First-principles data

We ran r²SCAN+rVV10 on C5H8ClN5O6 in P-1, #2 and found that its electric field gradient V_zz at Cl is -0.86 ×10²¹ V/m², its η_Q(Cl) is 0.59, its unsigned quadrupole coupling constant (QCC) of Cl is 1.70 MHz and its maximum chlorine nuclear quadrupole resonance (NQR) frequency is 0.897 MHz.

We ran r²SCAN+rVV10 with HSE06 band edges on Mg on Y's site in YBiSe3 in P21/m (in the growth that favours it most) and found that its E_form (E_F at midgap) is 0.26 eV.

When DyIr2Si2 in I4/mmm, #139 is calculated with r2SCAN, the PDOS(E_F) of dysprosium 5d orbitals per eV per atom of Dy is 0.57, the PDOS(E_F) of iridium 5d orbitals per eV per atom of Ir is 0.30 and the PDOS(E_F) of silicon 3p orbitals per eV per atom of Si is 0.19.

When Pd12Au3Ga in P4/mmm, #123 is calculated with HSE06, the calculated VBM–CBM gap is 0.0 eV.

We ran r2SCAN on the (100) surface of rock-salt CdS in Fm-3m (ending in CdS over CdS) and found that its γ_surf is 0.4 J m⁻².

When Mg3MnN4 in Pmn21, #31 is calculated with r²SCAN+SOC, the magnetic polarization J (spin only) is 0.12 T.

When Ru(0001)/GeO2(101) (rutile structure) is calculated with r²SCAN+rVV10, the vertical distance across the interface is 1.50 Å.

When Sr2PtZn4Ga3 in P-4m2 is calculated with r2SCAN, the C_abs/V of a small sphere in water (400–700 nm) is 21 μm²/μm³ and the C_abs/V of a small sphere in water (700–1350 nm) is 5.0 μm²/μm³.

When NiCo4S8 in F-43m, #216 is calculated with r2SCAN, the bulk modulus is 73.2 GPa.

When ZrTi2Al2 in P4/mbm, #127 is calculated with r2SCAN, the heat of formation is -0.4 eV per atom.

When the point defect Mg_Al in ordered Ga0.25Al0.75Sb in P-43m, #215 (under the most favorable growth conditions for the defect) is calculated with r²SCAN+rVV10 with HSE06 band edges, the formation energy at the VBM for charge state 0 is 0.96 eV and the formation energy at the VBM for charge state -1 is 1.01 eV.

When LiAcIr2Ga2 in P-3m1, #164 is calculated with r2SCAN, the unscreened Drude plasma frequency ħω_p is 5.02 eV, the lowest bare plasma energy over all polarisations is 4.25 eV, the energy of the lowest-lying plasmon is 13.08 eV, the −ε′/ε″ (633 nm) is 0.40, the percentage of solar radiation absorbed by an opaque slab is 36 % and the light transmittance τ_v of a 10 nm layer is 22 %.

When LiGdMnO3 in Cmcm, #63 is calculated with r²SCAN+U, the volume is 12 Å^3/atom.

We ran HISS on Ta2WB4 in Immm, #71 and found that its calculated VBM–CBM gap is 0.0 eV.

We ran r²SCAN+rVV10 with HSE06 band edges on rhombohedral ZnTiO3(10-14) on a cubic InP(110) substrate and found that its valence band lineup (ZnTiO3 measured from InP) is -2.36 eV and its conduction band lineup (ZnTiO3 measured from InP) is 1.01 eV.

When Mg2YSbO6 in R3, #146 is calculated with rSCAN, the volume is 12 Å^3/atom.